1. Au2CoGa2 (P3m1, #156): r2SCAN+SOC (remark: another spin order may be lower) total magnetic moment 1.54 μB per formula unit
2. Fe2P (I4/mcm, #140): PBEsol+SOC (remark: another spin order may be lower) total magnetic moment 2.81 μB per formula unit
3. AlCo3Ti2 (P4/mmm, #123): DFT (r2SCAN) (remark: another spin order may be lower) total magnetic moment 2.12 μB per formula unit
4. As2Fe2K (I4/mmm, #139): DFT (PBEsol) (remark: other calculations of this phase find no net moment) total magnetic moment 1.40 μB per formula unit
5. FeTi3 (Fm-3m, #225): DFT (r2SCAN) total magnetic moment 2.47 μB per formula unit
6. CoNi3Ag2 (P2/m): DFT (r2SCAN) (remark: another spin order may be lower) total magnetic moment 3.78 μB per formula unit
7. GdMo5O8 (P2_1/c, #14): DFT (r2SCAN) (remark: the magnetic order is undecided) total magnetic moment 0.00 μB per formula unit
8. O8TiV3 (P2/m, #10): rVV10 (remark: another spin order may be lower) total magnetic moment 3.00 μB per formula unit
9. Ba3ScInN4 (P-1): DFT (r2SCAN) total magnetic moment 0.13 μB per formula unit
10. CrPt6W (Pmm2, #25): hybrid DFT (HSE06) total magnetic moment 0.00 μB per formula unit
11. cubic perovskite SrCoO3 (Pm-3m): DFT (r2SCAN) total magnetic moment 3.02 μB per formula unit
12. FeSbO3 (Cmc21): r2SCAN+U total magnetic moment 0.00 μB per formula unit